Computed values

Crystal; Symmetry; Method; Result
platinum germanide PtGe2; No. 225; OFR2; "volume of the conventional unit cell 215.0 Å³; number of atoms in the cell 12"
Fe4Al3Ge; P4/mmm; r2SCAN meta-GGA; "volume of the conventional unit cell 98.56 Å³; number of atoms in the cell 8; volume per atom 12.32 Å³"